DFT results

1. Sc2HfGe3 (Cmcm): DFT (r2SCAN) volume of the unit cell (24 atoms) 448.6 Å³, volume per atom 18.69 Å³
2. C14H26N2O10 (P1): r2SCAN+rVV10 volume of the unit cell 414.4 Å³, number of formula units Z 1
3. TaWCo6 (Fm-3m): MACE-MPA-0 (machine-learned potential) volume of the unit cell (32 atoms) 381.3 Å³, volume per atom 11.92 Å³
4. CdZr2TeO8 (Cmmm): DFT (r2SCAN) volume of the unit cell 304.1 Å³, number of atoms in the cell 24
5. Ni3Zn3Ga (R-3m): PET-OMat-S (machine-learned potential) volume of the unit cell (hexagonal axes, 21 atoms) 282.4 Å³, volume per atom 13.45 Å³
6. Li2CdGeS4 (I-4): vdW-DF3-opt2 volume of the unit cell 339.8 Å³, number of formula units Z 2, volume per atom 21.24 Å³
7. LaZnSbN (R3m): hybrid DFT (HSE06) volume of the unit cell (hexagonal axes) 277.6 Å³, number of formula units Z 3
8. VMo3B4 (Pm): DFT (r2SCAN) volume of the unit cell 80.11 Å³, number of atoms in the cell 8, volume per atom 10.01 Å³
9. CoPd (R-3m): MEAM (force field) volume of the unit cell (hexagonal axes) 78.96 Å³, number of formula units Z 3
10. Pb2HgSn2S5 (R-3m): hybrid DFT (HSE06) volume of the unit cell (hexagonal axes) 735.8 Å³, number of atoms in the cell 30
11. CuAu-ordered copper indium disulfide: DFT (r2SCAN) volume of the unit cell 84.87 Å³, number of atoms in the cell 4
12. Zn3WO6 (C2): DFT (r2SCAN) volume of the unit cell 231.2 Å³, number of atoms in the cell 20, volume per atom 11.56 Å³